Computed values

Compound & Space group & Case & Theory & Remark & Result \\
\hline
SrRh2InSn & P4/nmm & - & r²SCAN & - & theoretical band gap including spin-orbit coupling 0.00 eV \\
Cd1 Li1 P1 S4 & #82 & (100) slab & r²SCAN & - & surface ionisation energy 6.57 eV \\
2H-tantalum disulfide & - & - & r²SCAN & - & width of the transparency window above the lowest plasmon 0.27 eV; bandwidth of hyperbolic dispersion 0.46 eV; chroma C* 8; lightness index L* 56; a* 2; CIELAB yellow-blue coordinate b* -8 \\
PdSi on an AlN(10-10) substrate & - & - & r²SCAN with HSE06 band edges & this method failed its lab check & n-type Schottky barrier height 2.55 eV; p-type Schottky barrier height 3.05 eV \\
Ag1 Ti8 Zn3 & #123 & - & r²SCAN & - & real permittivity ε′ at 633 nm 0.60; imaginary permittivity ε″ at 633 nm 33 \\
Cu2 O4 Ra1 & #88 & - & r²SCAN & - & formation energy -1.34 eV atom⁻¹ \\
Br4 Na1 Y1 & #10 & - & r²SCAN+rVV10 & - & hole effective mass at 3° from the a* axis 0.80 mₑ; hole effective mass along b 2.6 mₑ; hole effective mass at 3° from the c axis 4.0 mₑ \\
Ca1 La2 Sn1 & #123 & - & r²SCAN & - & Ca 3d PDOS at E_F (states/eV/Ca atom) 0.48; La 5d PDOS at E_F (states/eV/La atom) 1.41; La 4f PDOS at E_F (states/eV/La atom) 0.12; Sn 5s PDOS at E_F (states/eV/Sn atom) 0.008; Sn 5p PDOS at E_F (states/eV/Sn atom) 0.21 \\
Ca2 Sb2 Zn1 & #72 & - & r²SCAN+rVV10 & - & density of states at the Fermi level 0.043 per eV per atom \\
PZT 20/80 & #35 & point defect N_O, Wyckoff position 8f (0.25, 0.35, 0.35) & r²SCAN with HSE06 band edges & - & no. of unpaired e⁻ (charge +2) 1; no. of unpaired e⁻ (charge +1) 0.00; no. of unpaired e⁻ (charge -1) 0.00 \\
kusachiite (copper bismuth oxide) & - & - & r²SCAN & - & bulk/shear modulus ratio 2.20; v_l 3.39 km s⁻¹; transverse elastic wave velocity v_t 1.80 km s⁻¹; Debye velocity 2.02 km s⁻¹; Debye characteristic temperature 243 K; minimum lattice thermal conductivity 0.64 W/m-K \\
Sc2InAl2N5 & R3m & - & PET-OMAD-S (machine-learned potential) & - & formation energy -1.26 eV atom⁻¹ \\
Cu1 Ga1 S1 Te1 & #9 & - & r²SCAN & signs depend on the cell's orientation & e31 coefficient 0.08 C/m2; e32 coefficient -0.07 C/m2; e33 coefficient 0.00 C/m2; e35 coefficient 0.00 C/m2 \\
ErFe5P3 & Pnma & - & r²SCAN & - & max. spin moment in a sphere (excl. 4f moments) 2.89 μB; avg. spin splitting (VBM − 1 eV to VBM) 0.023 eV; average spin splitting in the lowest 1 eV of unoccupied states 0.015 eV; highest degree of spin polarisation of an electric current 9 %; stabilization energy of the best altermagnetic state over the best competing magnetic state 26 meV per magnetic atom \\
Ge3 Si1 Y4 & #25 & - & r²SCAN & - & ω_p 3.78 eV; root mean square (RMS) electron velocity on the Fermi surface 5.28 ×10⁵ m/s; ρ_0λ product 18.6 ×10⁻¹⁶ Ω m²; minimum plasma frequency 1.83 eV; largest principal value of ω_p 5.60 eV; best-axis ρλ 8.32 ×10⁻¹⁶ Ω m² \\
Pt1 Sn1 Te6 Ti1 & #156 & - & r²SCAN & doubtful: it includes the strain energy of another functional's geometry & formation energy -0.44 eV atom⁻¹ \\
Ba2 Mn1 Pt3 Sn4 & #115 & - & r²SCAN & - & avg. Bader charge (Ba) 1.29 e; avg. Bader charge (Mn) 0.47 e; avg. Bader charge (Pt) -1.29 e; avg. Bader charge (Sn) 0.21 e \\
Cr2V4O13 & P21/c & - & r²SCAN+U & - & stiffness matrix element C44 24.5 GPa; stiffness matrix element C55 30.3 GPa; stiffness matrix element C66 50.8 GPa; stiffness matrix element C15 20.3 GPa; stiffness matrix element C25 15.6 GPa; stiffness matrix element C35 27.3 GPa \\
Cl6 Rb4 Sr1 & #167 & - & r²SCAN+rVV10 & - & ΔE_hull 18 meV per atom; cohesion energy 3.64 eV atom⁻¹; theoretical density 2.94 g/cm^3 \\
VRu3 & P63/mmc & (0001) surface, 8.4 Å film & HISS & doubtful: it includes the strain energy of another functional's geometry & specific surface energy 2.31 J/m^2 \\
Ca4MnO5 & I4/m & - & r²SCAN+U, with HSE06's ε∞ & - & static dielectric constant ε_0 37.5 \\
As3 Au2 La2 & #12 & - & r²SCAN & - & modulus of elasticity in shear 36.0 GPa; elastic modulus (E) 93.2 GPa; Poisson's ratio ν 0.29; theoretical density 8.80 g/cm^3; K 73.2 GPa; universal elastic anisotropy index 0.67 \\
Al2 K3 Sb3 & #63 & - & r²SCAN+rVV10 & - & average atomic basin volume of potassium from Bader analysis 24.3 Å^3; average atomic basin volume of aluminum from Bader analysis 11.1 Å^3; average atomic basin volume of antimony from Bader analysis 58.7 Å^3 \\
cadmium germanium nitride & #122 & 600 K & r²SCAN & - & upper cut-off frequency enclosing 50% of the integrated spectral thermal conductivity κ(ω) for 100 nm grains 73 1/cm; upper cut-off frequency enclosing 90% of the integrated spectral thermal conductivity κ(ω) for 100 nm grains 213 1/cm \\